| crystal | symmetry | theory | result |
|---|---|---|---|
| rock salt AgBr | - | DFT-PBE | conventional cell volume 199.0 Å³; number of atoms in the cell 8; volume per atom 24.88 Å³ |
| Sr2AlBiO6 | Fm-3m | SevenNet-l3i5 (machine-learned potential) | volume of the unit cell (40 atoms) 523.7 Å³ |
| LaFBrI | R3m | rVV10 | unit cell volume (hexagonal axes, 12 atoms) 351.4 Å³; volume per atom 29.28 Å³ |
| InAl2P2Sb | I-4m2 | DFT-r2SCAN | unit-cell volume 299.8 Å³; number of atoms in the cell 12 |
| CoNiH2 | P4/mmm | DFT-r2SCAN | unit cell volume (Z = 1) 25.52 Å³ |
| rock salt ScN | Fm-3m | MACE-MPA-0+D3(BJ) (machine-learned potential) | volume of the conventional unit cell (8 atoms) 89.66 Å³ |
| Ba5Gd8Co4O21 | I4/m | r²SCAN+U | unit-cell volume 1113 Å³; number of formula units Z 2; volume per atom 14.65 Å³ |
| monoclinic Sm2O3 | - | AM05 | unit cell volume (Z = 6) 441.9 Å³; volume per atom 14.73 Å³ |